First-principles data

## rhombohedral Pd17La2 (R-3m, no. 166)
r2SCAN meta-GGA results
mean Bader atomic volume of lanthanum: 20.7 Å^3
mean Bader atomic volume of palladium: 16.7 Å^3

## cubic cadmium oxide (CdO) (Fm-3m, no. 225)
r2SCAN meta-GGA results
mean Bader atomic volume of cadmium: 13.9 Å^3
mean Bader atomic volume of oxygen: 12.2 Å^3